According to r2SCAN, Ni₂Si in P6̄2m has a conventional cell volume (Z = 3) of 96.57 Å³.